Te-I | r2SCAN+D4 | unit cell volume 103.8 Å³ | number of atoms in the cell 3
Cu5BO3Se (#1) | r2SCAN+rVV10 | unit cell volume (80 atoms) 1059 Å³
GaAl3PSbAs2 (Amm2) | PBE | unit cell volume 390.1 Å³ | number of formula units Z 2
Mn2NF (#8) | r²SCAN | volume of the unit cell (Z = 2) 98.64 Å³
MnFe6Ge (#123) | PBEsol | conventional cell volume (8 atoms) 88.76 Å³
VCoSe4 (#8) | r2SCAN+rVV10 | conventional cell volume 231.4 Å³ | number of atoms in the cell 12
PdIrSi2 (#31) | PBE | unit cell volume 117.9 Å³ | number of formula units Z 2
WNb3SeTe7 (#160) | rev-vdW-DF2 | unit-cell volume (hexagonal axes, 36 atoms) 919.5 Å³
CdHf2 (#139) | r²SCAN | cell volume V (6 atoms) 129.7 Å³
Rh2FeGe (#225) | SevenNet-0 (machine-learned potential) | cell volume 224.9 Å³ | number of atoms in the cell 16
VBiNa2O6 (#146) | PBEsol | volume of the conventional unit cell (hexagonal axes, 30 atoms) 352.8 Å³ | volume per atom 11.76 Å³
Sc4AsSb2Bi (#10) | r²SCAN | volume of the conventional unit cell 196.6 Å³ | number of formula units Z 1
C14H12Br4 (#2) | HSE06+D3 | unit cell volume 379.9 Å³ | number of formula units Z 1
Pb2OF2 (#137) | SevenNet-0 (machine-learned potential) | unit cell volume (Z = 4) 414.4 Å³
ScCs3F6 (#87) | r2SCAN+SOC | unit cell volume 438.1 Å³ | number of atoms in the cell 20
cubic ZnSe | MACE-MPA-0 (machine-learned potential) | unit cell volume 189.9 Å³ | number of atoms in the cell 8